CeAg8Se6 (R-3) by DFT-r2SCAN => Ag 4d electron count per atom (filled states) 9.8, centroid of the occupied Ag 4d PDOS (E$_{VBM}$ = 0) -3.88 eV, Ce 5d electron count per atom (filled states) 2.2, Ce 4f electron count per atom (filled states) 1.1, centroid of the occupied Ce 4f PDOS (E$_{VBM}$ = 0) -0.60 eV, Se 4p electron count per atom (filled states) 4.7
La$_{4}$Os$_{6}$O$_{19}$ (lanthanum osmium oxide) (I23) by DFT-r2SCAN => O 2p electron count per atom (filled states) 4.8, DOS-weighted average of E − E$_{F}$ over occupied O 2p states -4.99 eV
TiVAs$_{2}$ (titanium vanadium arsenide) (P-3m1) by DFT-r2SCAN => Ti 3d electron count per atom (filled states) 2.9, DOS-weighted average of E − E$_{F}$ over occupied Ti 3d states -2.40 eV, V 3d electron count per atom (filled states) 3.9, DOS-weighted average of E − E$_{F}$ over occupied V 3d states -1.77 eV, As 4s electron count per atom (filled states) 1.6, DOS-weighted average of E − E$_{F}$ over occupied As 4s states -11.35 eV
RbBiNiCl$_{6}$ (rubidium bismuth nickel chloride) (P312) by r2SCAN+U+rVV10 => Rb 4p electron count per atom (filled states) 6.0, centroid of the occupied Rb 4p PDOS (E$_{VBM}$ = 0) -8.78 eV, Bi 6s electron count per atom (filled states) 2.0, centroid of the occupied Bi 6s PDOS (E$_{VBM}$ = 0) -8.68 eV, Bi 6p electron count per atom (filled states) 1.8, Ni 3d electron count per atom (filled states) 8.2
MgRhIrIn intermetallic (F-43m) by DFT-r2SCAN => In 5p electron count per atom (filled states) 2.4, DOS-weighted average of E − E$_{F}$ over occupied In 5p states -3.52 eV
LaNiRhSbP (P4/nmm) by DFT-r2SCAN => P 3p electron count per atom (filled states) 3.6, DOS-weighted average of E − E$_{F}$ over occupied P 3p states -4.39 eV
KCd$_{4}$As$_{3}$ (potassium cadmium arsenide) (R-3m) by r2SCAN+rVV10 => K 3p electron count per atom (filled states) 6.0, DOS-weighted average of E − E$_{F}$ over occupied K 3p states -14.40 eV, Cd 4d electron count per atom (filled states) 10, DOS-weighted average of E − E$_{F}$ over occupied Cd 4d states -9.01 eV, As 4s electron count per atom (filled states) 1.8, DOS-weighted average of E − E$_{F}$ over occupied As 4s states -10.75 eV
MgPt$_{3}$Cu$_{2}$ intermetallic (Cmmm) by DFT-r2SCAN => Pt 5d electron count per atom (filled states) 9.2, DOS-weighted average of E − E$_{F}$ over occupied Pt 5d states -2.99 eV, Cu 3d electron count per atom (filled states) 9.7, DOS-weighted average of E − E$_{F}$ over occupied Cu 3d states -2.33 eV
ordered In$_{0.5}$Al$_{0.5}$ (P2$_{1}$/m) by DFT-r2SCAN => In 5s electron count per atom (filled states) 1.2, DOS-weighted average of E − E$_{F}$ over occupied In 5s states -4.91 eV, In 5p electron count per atom (filled states) 1.8, DOS-weighted average of E − E$_{F}$ over occupied In 5p states -3.77 eV, Al 3p electron count per atom (filled states) 1.9, DOS-weighted average of E − E$_{F}$ over occupied Al 3p states -4.32 eV
CoNi2PdAl4 (R-3m) by DFT-r2SCAN => Al 3p electron count per atom (filled states) 2.3, DOS-weighted average of E − E$_{F}$ over occupied Al 3p states -4.45 eV
MnGeO (P1) by DFT-r2SCAN => Mn 3d electron count per atom (filled states) 5.3, DOS-weighted average of E − E$_{F}$ over occupied Mn 3d states -3.10 eV, Ge 4s electron count per atom (filled states) 1.6, DOS-weighted average of E − E$_{F}$ over occupied Ge 4s states -7.84 eV, Ge 4p electron count per atom (filled states) 2.4, DOS-weighted average of E − E$_{F}$ over occupied Ge 4p states -3.59 eV
BaPd$_{4}$In$_{6}$ intermetallic (I-42m) by DFT-r2SCAN => In 5p electron count per atom (filled states) 2.0, DOS-weighted average of E − E$_{F}$ over occupied In 5p states -2.68 eV
La$_{2}$ZnIn$_{3}$ intermetallic (Cm) by DFT-r2SCAN => La 5d electron count per atom (filled states) 2.3, DOS-weighted average of E − E$_{F}$ over occupied La 5d states -1.98 eV, La 4f electron count per atom (filled states) 0.1, DOS-weighted average of E − E$_{F}$ over occupied La 4f states -1.40 eV, Zn 3d electron count per atom (filled states) 9.9, DOS-weighted average of E − E$_{F}$ over occupied Zn 3d states -7.49 eV
Ac$_{2}$BiH$_{3}$ (actinium bismuth hydride) (C2/m) by DFT-r2SCAN => Ac 6d electron count per atom (filled states) 1.9, Ac 5f electron count per atom (filled states) 0.4, centroid of the occupied Ac 5f PDOS (E$_{VBM}$ = 0) -2.39 eV, Bi 6s electron count per atom (filled states) 1.5, centroid of the occupied Bi 6s PDOS (E$_{VBM}$ = 0) -9.83 eV, Bi 6p electron count per atom (filled states) 3.7
Ag$_{3}$PtRh$_{3}$O$_{8}$ (silver platinum rhodium oxide) (C2/m) by DFT-r2SCAN => Ag 4d electron count per atom (filled states) 9.7, centroid of the occupied Ag 4d PDOS (E$_{VBM}$ = 0) -3.72 eV, Pt 5d electron count per atom (filled states) 7.7, centroid of the occupied Pt 5d PDOS (E$_{VBM}$ = 0) -4.33 eV, Rh 4d electron count per atom (filled states) 7.3, centroid of the occupied Rh 4d PDOS (E$_{VBM}$ = 0) -2.37 eV
BaMnNpO$_{5}$ (barium manganese neptunium oxide) (C2/c) by r2SCAN+U => Np 5f electron count per atom (filled states) 3.5, centroid of the occupied Np 5f PDOS (E$_{VBM}$ = 0) -2.10 eV, O 2p electron count per atom (filled states) 4.8, centroid of the occupied O 2p PDOS (E$_{VBM}$ = 0) -2.93 eV
Y$_{3}$PtAl$_{3}$Ge$_{2}$ (yttrium platinum aluminum germanide) (P-62m) by DFT-r2SCAN => Ge 4s electron count per atom (filled states) 1.3, DOS-weighted average of E − E$_{F}$ over occupied Ge 4s states -9.32 eV, Ge 4p electron count per atom (filled states) 3.0, DOS-weighted average of E − E$_{F}$ over occupied Ge 4p states -3.19 eV
La$_{3}$O$_{3}$Se (R-3) by DFT-r2SCAN => Se 4p electron count per atom (filled states) 4.6, centroid of the occupied Se 4p PDOS (E$_{VBM}$ = 0) -3.67 eV
C$_{4}$H$_{2}$KN$_{3}$O (P2$_{1}$/c) by r2SCAN+rVV10 => K 3p electron count per atom (filled states) 6.0, centroid of the occupied K 3p PDOS (E$_{VBM}$ = 0) -11.95 eV, C 2p electron count per atom (filled states) 2.4, centroid of the occupied C 2p PDOS (E$_{VBM}$ = 0) -5.52 eV, O 2p electron count per atom (filled states) 4.8, centroid of the occupied O 2p PDOS (E$_{VBM}$ = 0) -3.21 eV
LaNpF$_{6}$ (lanthanum neptunium fluoride) (Amm2) by r2SCAN+U => Np 5f electron count per atom (filled states) 4.2, centroid of the occupied Np 5f PDOS (E$_{VBM}$ = 0) -0.25 eV, F 2p electron count per atom (filled states) 5.5, centroid of the occupied F 2p PDOS (E$_{VBM}$ = 0) -5.83 eV
K3Na2LiTeO6 (Cc) by DFT-r2SCAN => O 2p electron count per atom (filled states) 5.2, centroid of the occupied O 2p PDOS (E$_{VBM}$ = 0) -1.53 eV
Ba$_{6}$Pt$_{3}$Sb (barium platinum antimonide) (P2$_{1}$/m) by DFT-r2SCAN => Ba 5p electron count per atom (filled states) 6.0, DOS-weighted average of E − E$_{F}$ over occupied Ba 5p states -14.06 eV, Pt 5d electron count per atom (filled states) 9.6, DOS-weighted average of E − E$_{F}$ over occupied Pt 5d states -2.79 eV, Sb 5s electron count per atom (filled states) 1.8, DOS-weighted average of E − E$_{F}$ over occupied Sb 5s states -8.46 eV
Y$_{2}$Sc$_{3}$Ru$_{2}$ intermetallic (C2/m) by DFT-r2SCAN => Y 4d electron count per atom (filled states) 2.0, DOS-weighted average of E − E$_{F}$ over occupied Y 4d states -1.76 eV, Sc 3d electron count per atom (filled states) 1.7, DOS-weighted average of E − E$_{F}$ over occupied Sc 3d states -1.75 eV, Ru 4d electron count per atom (filled states) 7.6, DOS-weighted average of E − E$_{F}$ over occupied Ru 4d states -2.17 eV
LaSc3Ag4 (P4/mmm) by DFT-r2SCAN => Ag 4d electron count per atom (filled states) 9.7, DOS-weighted average of E − E$_{F}$ over occupied Ag 4d states -5.26 eV